formula, space group, theory, unit cell volume (hexagonal axes) [Å³], number of atoms in the cell, volume per atom [Å³]
tantalum niobium gold carbide (TaNbAuC), "R3m, #160", r²SCAN, 178.0, 12, 14.83